First-principles data

r2SCAN run on HfFe4Sb (F-43m) finished: field gradient Vzz (Hf) = 0.00 ×10²¹ V/m², field gradient Vzz (Fe) = -9.85 ×10²¹ V/m², field gradient's asymmetry (Fe) = 0.00, field gradient Vzz (Sb) = 0.00 ×10²¹ V/m²
r2SCAN+U+rVV10 run on Tl2AgMnBr6 (C2/m) finished: energy of formation = -0.85 eV per atom
r2SCAN run on Ag2PdCr2S6 (C2/m), for T = 600 K finished: lattice thermal conductivity within one 100 nm grain (a) = 2.5 W/(m K), lattice thermal conductivity within one 100 nm grain (b) = 2.4 W/(m K), lattice thermal conductivity within one 100 nm grain (c) = 1.6 W/(m K)
PBEsol run on ordered Au2Zn0.5Cd0.5O4 (F-43m) finished: volume = 13.5 Å³ per atom